DFT results

crystal; space group; method; net magnetic moment [μB/atom]
NaLa(CO3)2; Pmc21, no. 26; PBE0; 0.00